Computed values

According to r²SCAN, harmonic, half-Heusler HfIrSb (space group F-43m) has a ratio of the lowest phonon gap's upper edge to its lower (1 if there is no gap) by r2SCAN of 1, a zero-point energy by r2SCAN of 26.8 meV per atom and a vibrational entropy at 298 K by r2SCAN of 107.4 J/(mol K).

At the a learned potential, harmonic, at constant volume, on a structure that the potential relaxed and DFT didn't level, thallium tantalum selenide (Tl3TaSe4) (space group #217) (element: Tl) shows a harmonic heat capacity at 298 K by a learned potential of 193.6 J/(mol K).

At the r²SCAN, quasi-harmonic to first order, at constant pressure, with the electrons' part, if any level, Ca1 N2 Zr1 (space group #166) shows a heat capacity at constant pressure at 300 K by r2SCAN of 80.8 J/(mol K).

At the a learned potential, quasi-harmonic to first order, at constant pressure, on a structure that the potential relaxed and DFT didn't level, yttrium monosilicide (YSi) (space group #63) shows a heat capacity at constant pressure at 300 K by a learned potential of 46.0 J/(mol K).